Crystal; Symmetry; Theory; Result
TeSO4; Cc, no. 9; r2SCAN shifted to the HSE06 gap; "zero-frequency electronic refractive index 1.98; high-frequency dielectric constant ε∞ 3.92; refractive index at 589 nm 2.04; Δn(λ → ∞) 0.160; birefringence value (Δn) at λ = 589 nm 0.183; Abbe value 24"
C10H12F2O2S; P21, no. 4; r2SCAN+rVV10; "dNN(H–O) 0.98 angstrom; dNN(C–H) 1.08 angstrom; dNN(C–F) 1.37 angstrom; C–C nearest-neighbor distance 1.39 angstrom; dNN(O–S) 1.51 angstrom"